Computed values

According to r2SCAN+rVV10, I4₁/amd Sn(101) on a F-43m BP(110) substrate (remark: this method failed a lab check: work of separation) has a work of separation of 1.42 J/m^2. According to r2SCAN, orthorhombic NaZnSiO₃(OH) (P2₁2₁2₁) has a highest linear electro-optical (Pockels) coefficient of 0.05 pm/V, a maximum electro-optic figure of merit n³r of 0.21 pm/V and a largest electro-optic n³r normalised to the permittivity along the field of 0.03 pm/V. At the r2SCAN level, hexagonal Er₃Co₁₁B₄ (P6/mmm) shows a net magnetisation without the 4f contribution of 10.44 μB per formula unit and a magnetization excluding 4f moments of 0.58 T. At the r2SCAN+rVV10 level, C2/m CuAl(001) on a R-3m RbLaS₂(0001) substrate, coincidence cell 2 shows a minimum interfacial distance of 3.20 Å and an interfacial dipole of 2.01 eV. According to r2SCAN, tetragonal Ba₂Ag₅Ge₃ (P-4m2) has a resistivity × MFP, worst axis of 91.8 ×10⁻¹⁶ Ω m². According to r2SCAN, hexagonal LiTi₂CO₂ (P6₃/mmc) has an atomic volume of 9.6 A^3/atom. According to r2SCAN, orthorhombic Sc₂MgRh (Immm) has an ε′(633 nm) of 0.98 and an Im(ε) at 633 nm of 23. At the r2SCAN level, hexagonal La₃Cu₂AgIn₃ (P-62m) shows a shear elastic modulus of 26.1 GPa, a modulus of elasticity in tension of 68.7 GPa, a Poisson ratio of 0.32, a crystallographic density Dx of 7.55 g cm⁻³, a hydrostatic bulk modulus of 60.3 GPa and a Ranganathan–Ostoja-Starzewski anisotropy index of 1.8. At the r2SCAN level, the neutral point defect V_Ti in hexagonal Ba₃Ti₃O₆(BO₃)₂ (P-62m) (Ti-rich) shows an energy of formation of 13.29 eV. According to r2SCAN shifted to the HSE06 gap, monoclinic YOs₃O₉ (P2₁/m) has a computed optical absorption onset relative to Eg of 0.13 eV, a direct absorption edge (α = 10 μm⁻¹) of 1.60 eV, an α_dir(589 nm) of 51 per μm and an ideal solar conversion efficiency of a 0.5 micron thick PV cell without phonon-assisted absorption of 29.5 %. At the r2SCAN level, CuWO4 (P-1) shows an electron effective mass for density of states calculations of 8.7 m0, an effective density of states at the conduction band edge at 300 K of 6.4e+20 cm⁻³, a ΔE to next CB (same spin) of 0.02 eV, a valence-band hole effective mass of 4.9 m0, an effective hole mass for density of states calculations of 5.9 m0 and an effective valence band density of states (300 K) of 3.6e+20 cm⁻³. According to PBEsol, tetragonal copper zinc tin sulphide (P-42m) (-1.2% biaxial strain in the (001) plane) has a minimum optical phonon frequency ω_min at the Γ point (imaginary modes negative) of 66.38 cm⁻¹.